DFT results

- Co₂Al₂Ge (space group P-3m1, trigonal): r2SCAN meta-GGA volume of the conventional unit cell 66.00 Å³, number of formula units Z 1, volume per atom 13.20 Å³
- CuAs2O4 (space group P42/mbc): vdW-DF-cx conventional cell volume (Z = 4) 413.0 Å³
- BeZn₂S₃ (space group Imm2, orthorhombic): PET-MAD-S 1.6 (machine-learned potential) volume of the unit cell 212.7 Å³, number of atoms in the cell 12
- CoSi₂ (space group I4/mcm, tetragonal): DFT-LDA unit-cell volume (Z = 4) 139.9 Å³
- IrSn₂ (space group Fm-3m, cubic): DFT-LDA unit cell volume 248.9 Å³, number of atoms in the cell 12
- WGeSi₂O₈ (space group P3m1, trigonal): PET-OMat-S (machine-learned potential) unit-cell volume (12 atoms) 253.1 Å³
- PdAl (space group P2₁3, cubic): HSE12s unit cell volume 114.5 Å³, number of atoms in the cell 8
- Fe₂Co₂NiPt₃ (space group Fmmm, orthorhombic): PET-OMat-S (machine-learned potential) conventional cell volume 419.7 Å³, number of formula units Z 4